{"compound": "CuAgBa₂S₂F₂", "space_group": "P-4m2, No. 115", "system": "n-type carriers", "method": "HSE06 + spin-orbit coupling", "peak τ-scaled power factor σS²/τ at room temperature [×10¹⁰ W/(m K² s)]": 2.5, "peak τ-scaled power factor σS²/τ at 600 K [×10¹⁰ W/(m K² s)]": 6.6, "peak τ-scaled power factor σS²/τ at 900 K [×10¹⁰ W/(m K² s)]": 11}
{"compound": "AgInSe₂O₈", "space_group": "C2/m, No. 12", "system": "n-type carriers", "method": "HSE06 + spin-orbit coupling", "peak τ-scaled power factor σS²/τ at room temperature [×10¹⁰ W/(m K² s)]": 2.7, "peak τ-scaled power factor σS²/τ at 600 K [×10¹⁰ W/(m K² s)]": 7.5, "peak τ-scaled power factor σS²/τ at 900 K [×10¹⁰ W/(m K² s)]": 13}
{"compound": "Ag₃PSe₄", "space_group": "I-42m, No. 121", "system": "n-type carriers", "method": "HSE06 + spin-orbit coupling", "maximum power factor divided by relaxation time at 600 K with a Seebeck coefficient magnitude of at least 100 μV/K [×10¹⁰ W/(m K² s)]": 4.1, "maximum power factor divided by relaxation time at 900 K with a Seebeck coefficient magnitude of at least 100 μV/K [×10¹⁰ W/(m K² s)]": 13}
{"compound": "ordered Bi₂Te₀.₅S₂.₅", "space_group": "C2/m, No. 12", "system": "free holes", "method": "r²SCAN + spin-orbit coupling", "remark": "The undoped crystal's own electrons and holes change the coefficient by 10 μV/K or more up to 10¹⁸ per cm³ at 300 K, up to 10²⁰ at 600 K and up to 10²⁰ at 900 K, and the second set's often at heavier doping and lower temperature too. Those values, of which some even have their sign reversed, hang on the gap, and on giving electrons and holes the same relaxation time. r2SCAN usually makes a gap too narrow. HSE06 gives these bands a gap of 0.33 eV", "peak τ-scaled power factor σS²/τ at room temperature [×10¹⁰ W/(m K² s)]": 19, "peak τ-scaled power factor σS²/τ at 600 K [×10¹⁰ W/(m K² s)]": 35, "peak τ-scaled power factor σS²/τ at 900 K [×10¹⁰ W/(m K² s)]": 42}
{"compound": "Ba2SrB2S6", "space_group": "C2/m", "system": "holes", "method": "r²SCAN + spin-orbit coupling", "peak τ-scaled power factor σS²/τ at room temperature [×10¹⁰ W/(m K² s)]": 9.9, "peak τ-scaled power factor σS²/τ at 600 K [×10¹⁰ W/(m K² s)]": 24, "peak τ-scaled power factor σS²/τ at 900 K [×10¹⁰ W/(m K² s)]": 35}
{"compound": "ordered Ga₀.₇₅Al₀.₂₅Sb", "space_group": "P-43m, No. 215", "system": "free holes", "method": "r²SCAN + spin-orbit coupling", "remark": "The undoped crystal's own electrons and holes change the coefficient by 10 μV/K or more up to 10¹⁸ per cm³ at 600 K and up to 10¹⁹ at 900 K, and the second set's often at heavier doping and lower temperature too. Those values, of which some even have their sign reversed, hang on the gap, and on giving electrons and holes the same relaxation time. r2SCAN usually makes a gap too narrow. HSE06 gives these bands a gap of 0.83 eV", "maximum power factor divided by relaxation time at 600 K with a Seebeck coefficient magnitude of at least 100 μV/K [×10¹⁰ W/(m K² s)]": 14, "maximum power factor divided by relaxation time at 900 K with a Seebeck coefficient magnitude of at least 100 μV/K [×10¹⁰ W/(m K² s)]": 32}
{"compound": "ReNCl₄", "space_group": "I4, No. 79", "system": "n-type carriers", "method": "r²SCAN + spin-orbit coupling", "remark": "The undoped crystal's own electrons and holes change the coefficient by 10 μV/K or more up to 10¹⁹ per cm³ at 900 K, and the second set's often at heavier doping and lower temperature too. Those values hang on the gap, and on giving electrons and holes the same relaxation time. r2SCAN usually makes a gap too narrow. HSE06 gives these bands a gap of 1.87 eV", "peak τ-scaled power factor σS²/τ at 600 K [×10¹⁰ W/(m K² s)]": 12, "peak τ-scaled power factor σS²/τ at 900 K [×10¹⁰ W/(m K² s)]": 13}
{"compound": "BeHgSe₂", "space_group": "I-42d, No. 122", "system": "n-type carriers", "method": "HSE06 + spin-orbit coupling", "peak τ-scaled power factor σS²/τ at room temperature [×10¹⁰ W/(m K² s)]": 1.6, "peak τ-scaled power factor σS²/τ at 600 K [×10¹⁰ W/(m K² s)]": 4.3, "peak τ-scaled power factor σS²/τ at 900 K [×10¹⁰ W/(m K² s)]": 8.5}
{"compound": "ScBaNaSi₂O₇", "space_group": "P2₁/m, No. 11", "system": "n-type carriers", "method": "r²SCAN + spin-orbit coupling", "maximum power factor divided by relaxation time at room temperature with a Seebeck coefficient magnitude of at least 100 μV/K [×10¹⁰ W/(m K² s)]": 3.1, "maximum power factor divided by relaxation time at 600 K with a Seebeck coefficient magnitude of at least 100 μV/K [×10¹⁰ W/(m K² s)]": 10}
{"compound": "Al₂MgCa₄Si₃O₁₄", "space_group": "P1, No. 1", "system": "n-type carriers", "method": "r²SCAN + spin-orbit coupling", "peak τ-scaled power factor σS²/τ at room temperature [×10¹⁰ W/(m K² s)]": 2.9, "peak τ-scaled power factor σS²/τ at 600 K [×10¹⁰ W/(m K² s)]": 7.9, "peak τ-scaled power factor σS²/τ at 900 K [×10¹⁰ W/(m K² s)]": 14}
{"compound": "Cs2SnI6", "space_group": "Fm-3m", "system": "electrons", "method": "r²SCAN + spin-orbit coupling", "remark": "The undoped crystal's own electrons and holes change the coefficient by 10 μV/K or more up to 10¹⁸ per cm³ at 300 K, up to 10¹⁹ at 600 K and up to 10¹⁹ at 900 K, and the second set's often at heavier doping and lower temperature too. Those values hang on the gap, and on giving electrons and holes the same relaxation time. r2SCAN usually makes a gap too narrow. HSE06 gives these bands a gap of 0.64 eV", "peak τ-scaled power factor σS²/τ at room temperature [×10¹⁰ W/(m K² s)]": 1.9, "peak τ-scaled power factor σS²/τ at 600 K [×10¹⁰ W/(m K² s)]": 5.3, "peak τ-scaled power factor σS²/τ at 900 K [×10¹⁰ W/(m K² s)]": 9.2}
{"compound": "SnY₄Te₄", "space_group": "C2/m, No. 12", "system": "n-type carriers", "method": "r²SCAN + spin-orbit coupling", "remark": "The undoped crystal's own electrons and holes change the coefficient by 10 μV/K or more up to 10²⁰ per cm³ at 300 K, up to 10²⁰ at 600 K and up to 10²⁰ at 900 K, and the second set's often at heavier doping and lower temperature too. Those values hang on the overlap, and on giving electrons and holes the same relaxation time. r2SCAN can close a real gap. HSE06 gives these bands no gap", "peak τ-scaled power factor σS²/τ at room temperature [×10¹⁰ W/(m K² s)]": 4.5, "peak τ-scaled power factor σS²/τ at 600 K [×10¹⁰ W/(m K² s)]": 16, "peak τ-scaled power factor σS²/τ at 900 K [×10¹⁰ W/(m K² s)]": 29}
{"compound": "BaGe₂P₂", "space_group": "P4₂mc, No. 105", "system": "free holes", "method": "HSE06 + spin-orbit coupling", "maximum power factor divided by relaxation time at room temperature with a Seebeck coefficient magnitude of at least 100 μV/K [×10¹⁰ W/(m K² s)]": 2.2, "maximum power factor divided by relaxation time at 600 K with a Seebeck coefficient magnitude of at least 100 μV/K [×10¹⁰ W/(m K² s)]": 7.1}
{"compound": "rosenhahnite (Ca₃Si₃O₁₀H₂)", "system": "free holes", "method": "HSE06 + spin-orbit coupling", "remark": "The holes are so heavy that they may hop rather than move in bands, which the calculation assumes", "peak τ-scaled power factor σS²/τ at room temperature [×10¹⁰ W/(m K² s)]": 4.4, "peak τ-scaled power factor σS²/τ at 600 K [×10¹⁰ W/(m K² s)]": 4.4}
{"compound": "HfScCuSe₄", "space_group": "Imma, No. 74", "system": "n-type carriers", "method": "r²SCAN + spin-orbit coupling", "remark": "The undoped crystal's own electrons and holes change the coefficient by 10 μV/K or more up to 10¹⁹ per cm³ at 300 K, up to 10¹⁹ at 600 K and up to 10²⁰ at 900 K, and the second set's often at heavier doping and lower temperature too. Those values hang on the gap, and on giving electrons and holes the same relaxation time. r2SCAN usually makes a gap too narrow. HSE06 gives these bands a gap of 0.47 eV", "maximum power factor divided by relaxation time at room temperature with a Seebeck coefficient magnitude of at least 100 μV/K [×10¹⁰ W/(m K² s)]": 1.6, "maximum power factor divided by relaxation time at 600 K with a Seebeck coefficient magnitude of at least 100 μV/K [×10¹⁰ W/(m K² s)]": 4.7}
{"compound": "InPSeS₃", "space_group": "P1, No. 1", "system": "free holes", "method": "HSE06 + spin-orbit coupling", "maximum power factor divided by relaxation time at room temperature with a Seebeck coefficient magnitude of at least 100 μV/K [×10¹⁰ W/(m K² s)]": 4.0}
{"compound": "ordered InAs₀.₇₅P₀.₂₅", "space_group": "P-43m, No. 215", "system": "free holes", "method": "HSE06 + spin-orbit coupling", "maximum power factor divided by relaxation time at room temperature with a Seebeck coefficient magnitude of at least 100 μV/K [×10¹⁰ W/(m K² s)]": 5.9, "maximum power factor divided by relaxation time at 600 K with a Seebeck coefficient magnitude of at least 100 μV/K [×10¹⁰ W/(m K² s)]": 26}
{"compound": "chalcopyrite GaAgS₂", "space_group": "I-42d, No. 122", "system": "n-type carriers", "method": "HSE06 + spin-orbit coupling", "peak τ-scaled power factor σS²/τ at room temperature [×10¹⁰ W/(m K² s)]": 1.8, "peak τ-scaled power factor σS²/τ at 600 K [×10¹⁰ W/(m K² s)]": 4.8, "peak τ-scaled power factor σS²/τ at 900 K [×10¹⁰ W/(m K² s)]": 8.6}
{"compound": "AgSbF₆", "space_group": "Ia-3, No. 206", "system": "n-type carriers", "method": "r²SCAN + spin-orbit coupling", "maximum power factor divided by relaxation time at 900 K with a Seebeck coefficient magnitude of at least 100 μV/K [×10¹⁰ W/(m K² s)]": 16}
{"compound": "CaTi2SnO6", "space_group": "Amm2", "system": "holes", "method": "r²SCAN + spin-orbit coupling", "peak τ-scaled power factor σS²/τ at room temperature [×10¹⁰ W/(m K² s)]": 7.6, "peak τ-scaled power factor σS²/τ at 600 K [×10¹⁰ W/(m K² s)]": 17, "peak τ-scaled power factor σS²/τ at 900 K [×10¹⁰ W/(m K² s)]": 25}
{"compound": "matlockite-type BaHCl", "system": "n-type carriers", "method": "HSE06 + spin-orbit coupling", "peak τ-scaled power factor σS²/τ at room temperature [×10¹⁰ W/(m K² s)]": 3.2, "peak τ-scaled power factor σS²/τ at 600 K [×10¹⁰ W/(m K² s)]": 9.0, "peak τ-scaled power factor σS²/τ at 900 K [×10¹⁰ W/(m K² s)]": 16}
{"compound": "Cu₃PSe₂S₂", "space_group": "Pmn2₁, No. 31", "system": "n-type carriers", "method": "r²SCAN + spin-orbit coupling", "remark": "The undoped crystal's own electrons and holes change the coefficient by 10 μV/K or more up to 10¹⁹ per cm³ at 900 K, and the second set's often at heavier doping and lower temperature too. Those values hang on the gap, and on giving electrons and holes the same relaxation time. r2SCAN usually makes a gap too narrow. HSE06 gives these bands a gap of 1.56 eV", "peak τ-scaled power factor σS²/τ at room temperature [×10¹⁰ W/(m K² s)]": 16, "peak τ-scaled power factor σS²/τ at 600 K [×10¹⁰ W/(m K² s)]": 34, "peak τ-scaled power factor σS²/τ at 900 K [×10¹⁰ W/(m K² s)]": 45}
{"compound": "VAg₃O₄", "space_group": "C2/c, No. 15", "system": "free holes", "method": "r²SCAN + spin-orbit coupling", "remark": "The undoped crystal's own electrons and holes change the coefficient by 10 μV/K or more up to 10¹⁸ per cm³ at 900 K, and the second set's often at heavier doping and lower temperature too. Those values hang on the gap, and on giving electrons and holes the same relaxation time. r2SCAN usually makes a gap too narrow. HSE06 gives these bands a gap of 2.03 eV", "peak τ-scaled power factor σS²/τ at room temperature [×10¹⁰ W/(m K² s)]": 12, "peak τ-scaled power factor σS²/τ at 600 K [×10¹⁰ W/(m K² s)]": 24, "peak τ-scaled power factor σS²/τ at 900 K [×10¹⁰ W/(m K² s)]": 29}
{"compound": "SrTiSi2O7", "space_group": "Cmcm", "system": "holes", "method": "r²SCAN + spin-orbit coupling", "peak τ-scaled power factor σS²/τ at room temperature [×10¹⁰ W/(m K² s)]": 15, "peak τ-scaled power factor σS²/τ at 600 K [×10¹⁰ W/(m K² s)]": 26, "peak τ-scaled power factor σS²/τ at 900 K [×10¹⁰ W/(m K² s)]": 30}